| Crystal | Space group | Theory | Remark | Result |
|---|---|---|---|---|
| W6MoCr | P4/mmm | r2SCAN | - | colour parameter L* 79; a* 0.00; colour coordinate b* -2; metric chroma C*ab 2 |
| film of titanium nitride (100) on barium zincate (01-12) | - | r2SCAN+rVV10 | this method failed a lab check: work of separation | separation work 1.27 J m⁻² |